{"compound": "Sr2ScNpS6", "space_group": "No. 14", "method": "r²SCAN", "energy above the convex hull [meV atom⁻¹]": 68, "atomization energy per atom [eV atom⁻¹]": 5.03, "mass density [g/cm³]": 4.41, "formation energy E_f calculated with spin–orbit coupling (SOC) [eV atom⁻¹]": -2.069}
{"compound": "SrCo6O11", "space_group": "No. 194", "method": "r2SCAN+U", "energy above the convex hull [meV atom⁻¹]": 40, "mass density [g/cm³]": 5.94}
{"compound": "AgCuPuO5", "space_group": "No. 15", "method": "r2SCAN+U", "energy above the convex hull [meV atom⁻¹]": 124, "mass density [g/cm³]": 7.15, "formation energy E_f calculated with spin–orbit coupling (SOC) [eV atom⁻¹]": -1.592}
{"compound": "CsRbCdCl4", "space_group": "No. 107", "method": "r2SCAN+rVV10", "energy above the convex hull [meV atom⁻¹]": 14, "atomization energy per atom [eV atom⁻¹]": 3.15, "mass density [g/cm³]": 3.52}
{"compound": "AcPaS4", "space_group": "No. 123", "method": "r2SCAN+rVV10", "energy above the convex hull [meV atom⁻¹]": 24, "atomization energy per atom [eV atom⁻¹]": 5.93, "mass density [g/cm³]": 6.51, "formation energy E_f calculated with spin–orbit coupling (SOC) [eV atom⁻¹]": -2.102}
{"compound": "ordered Ba0.2Sr0.8S", "space_group": "No. 71", "method": "r2SCAN+rVV10", "energy above the convex hull [meV atom⁻¹]": 14, "atomization energy per atom [eV atom⁻¹]": 5.01, "mass density [g/cm³]": 3.80}
{"compound": "SrGeOSe2", "space_group": "No. 19", "method": "r²SCAN", "energy above the convex hull [meV atom⁻¹]": 0.0, "atomization energy per atom [eV atom⁻¹]": 4.36, "mass density [g/cm³]": 4.45, "lab value": "density = 4.6 g/cm³ (orthorhombic, calculated from X-ray cell)"}
{"compound": "C12H15ClO3", "space_group": "No. 2", "method": "r2SCAN+rVV10", "energy above the convex hull [meV atom⁻¹]": 165, "atomization energy per atom [eV atom⁻¹]": 4.72, "mass density [g/cm³]": 1.48}
{"compound": "Ba8As5Cl", "space_group": "No. 82", "method": "r2SCAN+rVV10", "energy above the convex hull [meV atom⁻¹]": 0.0, "atomization energy per atom [eV atom⁻¹]": 4.04, "mass density [g/cm³]": 5.15}
{"compound": "TeSe3O", "space_group": "No. 1", "method": "r2SCAN+rVV10", "energy above the convex hull [meV atom⁻¹]": 134, "atomization energy per atom [eV atom⁻¹]": 2.90, "mass density [g/cm³]": 4.64, "formation energy E_f calculated with spin–orbit coupling (SOC) [eV atom⁻¹]": -0.200}
{"compound": "GaAl2Te3", "space_group": "No. 12", "method": "r2SCAN+rVV10", "energy above the convex hull [meV atom⁻¹]": 10, "atomization energy per atom [eV atom⁻¹]": 3.44, "mass density [g/cm³]": 4.49, "formation energy E_f calculated with spin–orbit coupling (SOC) [eV atom⁻¹]": -0.423}
{"compound": "Hg2NiF8", "space_group": "C2/m", "method": "r2SCAN+U+rVV10", "energy above the convex hull [meV atom⁻¹]": 11, "mass density [g/cm³]": 7.24, "formation energy E_f calculated with spin–orbit coupling (SOC) [eV atom⁻¹]": -1.593}